Computed values

Ca5Si2N6 (C2/m), phosphorus-on-silicon substitution, site 4i at 0.35 0 0.93, in the growth that favours it most | r2SCAN with HSE06 band edges (remark: further charges may be stable) | formation energy with Fermi level at valence band top (charge +1) -1.56 eV | formation energy with Fermi level at valence band top (charge -1) 3.85 eV
β-CaSiO3 (P-1), phosphorus-on-silicon substitution, site 2i at 0.23 0.11 0.31, in the growth that favours it most | r2SCAN with HSE06 band edges | formation energy with Fermi level at valence band top (charge +1) -3.15 eV | formation energy with Fermi level at valence band top (charge -1) 7.12 eV
CuGePS (R3m), Ge vacancy, in the growth that favours it most | r2SCAN with HSE06 band edges | formation energy with Fermi level at valence band top (charge 0) 2.36 eV | formation energy with Fermi level at valence band top (charge -1) 2.41 eV | formation energy with Fermi level at valence band top (charge -2) 2.60 eV | formation energy with Fermi level at valence band top (charge -3) 3.98 eV
Cu2AgPS4 (Pmn21), fluorine-on-sulfur substitution, site 4b at 0.22 0.66 0.63, in the growth that favours it most | r2SCAN with HSE06 band edges | formation energy with Fermi level at valence band top (charge +1) 0.29 eV | formation energy with Fermi level at valence band top (charge -1) 2.80 eV
Sr3P6O6N8 (P-3), oxygen self-interstitial, in equilibrium with the phases into which the crystal would decompose | r2SCAN with HSE06 band edges | formation energy with Fermi level at valence band top (charge +1) 4.18 eV | formation energy with Fermi level at valence band top (charge 0) 6.07 eV | formation energy with Fermi level at valence band top (charge -1) 6.12 eV | formation energy with Fermi level at valence band top (charge -2) 7.91 eV
CuGeAsS (R3m), sulfur vacancy, in the growth that favours it most | r2SCAN with HSE06 band edges (remark: further charges may be stable) | formation energy with Fermi level at valence band top (charge 0) 0.74 eV
Ta2MgO6 (Pbcn), antisite tantalum on the magnesium sublattice, in the growth that favours it most | r2SCAN with HSE06 band edges (remark: further charges may be stable) | formation energy with Fermi level at valence band top (charge +3) -11.92 eV | formation energy with Fermi level at valence band top (charge +2) -7.69 eV | formation energy with Fermi level at valence band top (charge +1) -2.93 eV | formation energy with Fermi level at valence band top (charge 0) 2.15 eV | formation energy with Fermi level at valence band top (charge -1) 7.31 eV | formation energy with Fermi level at valence band top (charge -2) 12.35 eV
In2Li2SiSe6 (Cc), selenium vacancy, site 4a at 0.2 0.26 0.06, in the growth that favours it most | r2SCAN+rVV10 with HSE06 band edges (remark: further charges may be stable) | formation energy with Fermi level at valence band top (charge +2) -0.42 eV | formation energy with Fermi level at valence band top (charge +1) 0.91 eV | formation energy with Fermi level at valence band top (charge 0) 1.19 eV
Mg6SnO8 (Fm-3m), Al on Sn's site, in the growth that favours it most | r2SCAN with HSE06 band edges (remark: further charges may be stable; The perfect crystal gains by a distortion that a defect or a carrier set off in another calculation, so it is probably unstable at 0 K, and these numbers are for the undistorted form) | formation energy with Fermi level at valence band top (charge -1) 2.23 eV
K3P6N11 (P4132), O on N's site, site 12d at 0.12 0.2 0.45, in equilibrium with the phases into which the crystal would decompose | r2SCAN with HSE06 band edges | formation energy with Fermi level at valence band top (charge +1) -1.22 eV | formation energy with Fermi level at valence band top (charge 0) 2.84 eV | formation energy with Fermi level at valence band top (charge -1) 5.95 eV
Ag2MgSnS4 (P-42m), F on S's site, in the growth that favours it most | r2SCAN with HSE06 band edges (remark: further charges may be stable) | formation energy with Fermi level at valence band top (charge +1) 0.81 eV | formation energy with Fermi level at valence band top (charge -1) 2.91 eV
Pb3ZrTi2O9 (Cm), F on O's site, site 2a at 0.12 0 0.66, in the growth that favours it most | r2SCAN with HSE06 band edges (remark: further charges may be stable) | formation energy with Fermi level at valence band top (charge +1) -1.83 eV
ZrP2O7 (Pnnm), scandium-on-zirconium substitution, in the growth that favours it most | r2SCAN with HSE06 band edges (remark: further charges may be stable; The perfect crystal gains by a distortion that a defect or a carrier set off in another calculation, so it is probably unstable at 0 K, and these numbers are for the undistorted form) | formation energy with Fermi level at valence band top (charge 0) 1.53 eV | formation energy with Fermi level at valence band top (charge -1) 3.24 eV
VZn2N3 (Cmc21), antisite vanadium on the zinc sublattice, in equilibrium with the phases into which the crystal would decompose | r2SCAN with HSE06 band edges (remark: further charges may be stable) | formation energy with Fermi level at valence band top (charge +3) -3.15 eV | formation energy with Fermi level at valence band top (charge +2) -2.06 eV | formation energy with Fermi level at valence band top (charge +1) -0.62 eV
ordered CdTe0.25Se0.75 (R3m), tellurium self-interstitial, in the growth that favours it most | r2SCAN+rVV10 with HSE06 band edges | formation energy with Fermi level at valence band top (charge +2) 1.93 eV | formation energy with Fermi level at valence band top (charge +1) 2.24 eV | formation energy with Fermi level at valence band top (charge 0) 1.93 eV
ordered CdSn0.5Si0.5P2 (I-4), aluminum-on-silicon substitution, in the growth that favours it most | r2SCAN with HSE06 band edges | formation energy with Fermi level at valence band top (charge +1) 0.76 eV | formation energy with Fermi level at valence band top (charge 0) 1.14 eV | formation energy with Fermi level at valence band top (charge -1) 1.18 eV
SnCdAg2Te2Se2 (Fmm2), tellurium vacancy, in the growth that favours it most | r2SCAN+rVV10 with HSE06 band edges (remark: further charges may be stable) | formation energy with Fermi level at valence band top (charge 0) 1.43 eV
W2GaLiO8 (P2/c), nitrogen-on-oxygen substitution, site 4g at 0.39 0.12 0.91, in the growth that favours it most | r2SCAN with HSE06 band edges (remark: further charges may be stable) | formation energy with Fermi level at valence band top (charge +3) -1.48 eV | formation energy with Fermi level at valence band top (charge +1) 1.47 eV | formation energy with Fermi level at valence band top (charge 0) 3.11 eV | formation energy with Fermi level at valence band top (charge -1) 5.12 eV
B-type Sc2O3, sulfur-on-oxygen substitution, site 2a at 0 0 0, in the growth that favours it most | r2SCAN with HSE06 band edges (remark: further charges may be stable) | formation energy with Fermi level at valence band top (charge 0) 1.80 eV
Ra2In2O5 (Ima2), F on O's site, site 8c at 0.01 0.75 0.25, in the growth that favours it most | r2SCAN with HSE06 band edges | formation energy with Fermi level at valence band top (charge +1) -1.36 eV | formation energy with Fermi level at valence band top (charge 0) 0.51 eV
RhYLa2O6 (P21/c), oxygen vacancy, site 4e at 0.15 0.04 0.26, in the growth that favours it most | r2SCAN with HSE06 band edges (remark: further charges may be stable) | formation energy with Fermi level at valence band top (charge +2) 0.79 eV | formation energy with Fermi level at valence band top (charge +1) 1.47 eV | formation energy with Fermi level at valence band top (charge 0) 2.76 eV
MgBa2As2 (Cmc21), magnesium vacancy, in the growth that favours it most | r2SCAN+rVV10 with HSE06 band edges | formation energy with Fermi level at valence band top (charge -1) 2.41 eV | formation energy with Fermi level at valence band top (charge -2) 2.66 eV
BiSrO3 (C2/c), chlorine-on-oxygen substitution, site 8f at 0.08 0.23 0.06, in equilibrium with the phases into which the crystal would decompose | r2SCAN with HSE06 band edges (remark: further charges may be stable) | formation energy with Fermi level at valence band top (charge +1) 1.60 eV | formation energy with Fermi level at valence band top (charge -1) 3.80 eV
Mo3Y2O12 (P-421m), zirconium-on-yttrium substitution, in the growth that favours it most | r2SCAN with HSE06 band edges (remark: further charges may be stable) | formation energy with Fermi level at valence band top (charge +1) -2.64 eV | formation energy with Fermi level at valence band top (charge 0) 1.14 eV